{"compound": "Li8O6Tc", "space_group": "R-3", "method": "r2SCAN shifted to the HSE06 gap", "static refractive index n(0)": 1.86, "ion-clamped dielectric constant": 3.45, "refractive index at 589 nm": 1.90, "optical birefringence (λ → ∞)": 0.034, "Δn at 589 nm": 0.040, "V_d": 30}
{"compound": "C20H17N3O3", "space_group": "P1", "method": "r2SCAN+rVV10 shifted to the HSE06 gap", "static refractive index n(0)": 1.80, "ion-clamped dielectric constant": 3.22, "refractive index at 589 nm": 1.85, "optical birefringence (λ → ∞)": 0.236, "Δn at 589 nm": 0.283, "V_d": 20}
{"compound": "huntite-type B4ErFe3O12", "space_group": "R32", "method": "r2SCAN+U shifted to the HSE06 gap", "static refractive index n(0)": 1.92, "ion-clamped dielectric constant": 3.67, "refractive index at 589 nm": 1.97, "optical birefringence (λ → ∞)": 0.075, "Δn at 589 nm": 0.082, "V_d": 23}
{"compound": "NiO4P", "space_group": "Pna21", "method": "r2SCAN+U shifted to the HSE06 gap", "static refractive index n(0)": 1.86, "ion-clamped dielectric constant": 3.46, "refractive index at 589 nm": 2.00, "optical birefringence (λ → ∞)": 0.030, "Δn at 589 nm": 0.045, "V_d": 6.8}
{"compound": "AgMgS4U", "space_group": "Imma", "method": "r2SCAN shifted to the HSE06 gap", "static refractive index n(0)": 2.58, "ion-clamped dielectric constant": 6.65, "refractive index at 589 nm": 2.88, "optical birefringence (λ → ∞)": 0.198, "Δn at 589 nm": 0.217, "photon energy at which the direct absorption coefficient reaches 1 μm⁻¹ [eV]": 1.89}
{"compound": "Ag2La2O10Ti3", "space_group": "I4/mmm", "method": "r2SCAN shifted to the HSE06 gap", "static refractive index n(0)": 2.24, "ion-clamped dielectric constant": 5.01, "refractive index at 589 nm": 2.31, "optical birefringence (λ → ∞)": 0.070, "Δn at 589 nm": 0.074, "V_d": 25}
{"compound": "Rb4MgCd3Cl12", "space_group": "Im-3m", "method": "r2SCAN+rVV10 shifted to the HSE06 gap", "static refractive index n(0)": 1.74, "ion-clamped dielectric constant": 3.02, "refractive index at 589 nm": 1.77, "V_d": 36, "photon energy at which the direct absorption coefficient reaches 1 μm⁻¹ [eV]": 4.34, "calculated onset energy in excess of the band gap E_g [eV]": 0.68}
{"compound": "C10H22O4", "space_group": "P21/c", "method": "r2SCAN+rVV10 shifted to the HSE06 gap", "static refractive index n(0)": 1.57, "ion-clamped dielectric constant": 2.46, "refractive index at 589 nm": 1.58, "optical birefringence (λ → ∞)": 0.034, "Δn at 589 nm": 0.035, "V_d": 77}
{"compound": "Mn(HSO4)2·H2O", "space_group": "P21/c", "method": "r2SCAN+U+rVV10 shifted to the HSE06 gap", "static refractive index n(0)": 1.60, "ion-clamped dielectric constant": 2.55, "refractive index at 589 nm": 1.61, "optical birefringence (λ → ∞)": 0.034, "Δn at 589 nm": 0.035, "V_d": 79}